compound; space group; method; remark; result
Sb3O4F; Cc; r2SCAN+rVV10; elastically unstable; "elastic constant (C11) 40.5 GPa; elastic constant (C12) 13.4 GPa; elastic constant (C13) 11.9 GPa; elastic constant (C22) 44.0 GPa; elastic constant (C23) 22.5 GPa; elastic constant (C33) 76.6 GPa"
Mg2Pd4SnBi; R-3m; DFT-r2SCAN; -; "elastic constant (C11) 169 GPa; elastic constant (C12) 89.5 GPa; elastic constant (C13) 80.5 GPa; elastic constant (C33) 145 GPa; elastic constant (C44) 27.0 GPa; elastic constant (C14) -17.9 GPa"
CrI2; #12; r2SCAN+U+rVV10; -; "elastic constant (C11) 28.9 GPa; elastic constant (C12) 10.2 GPa; elastic constant (C13) 6.7 GPa; elastic constant (C22) 72.5 GPa; elastic constant (C23) 7.9 GPa; elastic constant (C33) 23.6 GPa"
Zn3Ga12Al; #2; DFT-r2SCAN; -; "elastic constant (C45) 6.1 GPa; elastic constant (C46) 7.2 GPa; elastic constant (C56) -0.5 GPa"
Y2RhCu2; #12; DFT-r2SCAN; -; "elastic constant (C11) 119 GPa; elastic constant (C12) 64.9 GPa; elastic constant (C13) 74.5 GPa; elastic constant (C22) 120 GPa; elastic constant (C23) 80.9 GPa; elastic constant (C33) 107 GPa"
W2O2Te3Se4Cl8; #9; r2SCAN+U+rVV10; -; "elastic constant (C44) 12.7 GPa; elastic constant (C55) 11.3 GPa; elastic constant (C66) 9.5 GPa; elastic constant (C15) 4.1 GPa; elastic constant (C25) -0.2 GPa; elastic constant (C35) -4.1 GPa"
V2MoS6; #12; r2SCAN+rVV10; -; "elastic constant (C11) 54.0 GPa; elastic constant (C12) 15.1 GPa; elastic constant (C13) 45.1 GPa; elastic constant (C22) 182 GPa; elastic constant (C23) 18.6 GPa; elastic constant (C33) 75.6 GPa"
LiAgGa2Se4; #82; DFT-r2SCAN; -; elastic constant (C16) -0.9 GPa
ν-DyBO3; P-1; DFT-r2SCAN; -; "elastic constant (C11) 280 GPa; elastic constant (C12) 97.5 GPa; elastic constant (C13) 85.4 GPa; elastic constant (C22) 252 GPa; elastic constant (C23) 56.9 GPa; elastic constant (C33) 275 GPa"
Pt5In2S6; #14; DFT-r2SCAN; -; "elastic constant (C44) 12.7 GPa; elastic constant (C55) 18.1 GPa; elastic constant (C66) 39.3 GPa; elastic constant (C15) -0.1 GPa; elastic constant (C25) 5.0 GPa; elastic constant (C35) -9.9 GPa"
La2Ga; Pnma; DFT-r2SCAN; -; "elastic constant (C44) 18.8 GPa; elastic constant (C55) 18.9 GPa; elastic constant (C66) 18.5 GPa"
CaZr2Pd9; #123; DFT-r2SCAN; -; "elastic constant (C11) 225 GPa; elastic constant (C12) 118 GPa; elastic constant (C13) 113 GPa; elastic constant (C33) 217 GPa; elastic constant (C44) 80.5 GPa; elastic constant (C66) 89.7 GPa"
FrLi2P; #59; r2SCAN+rVV10; -; "elastic constant (C44) 6.3 GPa; elastic constant (C55) 7.9 GPa; elastic constant (C66) 25.2 GPa"
BaMoTeO5F2; #14; DFT-r2SCAN; -; "elastic constant (C11) 49.0 GPa; elastic constant (C12) 26.5 GPa; elastic constant (C13) 26.4 GPa; elastic constant (C22) 49.5 GPa; elastic constant (C23) 36.1 GPa; elastic constant (C33) 116 GPa"
Ba3Ga4Si2; #12; DFT-r2SCAN; -; elastic constant (C46) -4.5 GPa
BaCu2F8; #5; DFT-r2SCAN; -; elastic constant (C46) -2.0 GPa